According to HSE06, C2A in Ima2, #46 (under 8 GPa pressure) (remark: doubtful) has a hole mass (harmonic mean over directions) of 1.220 m_e.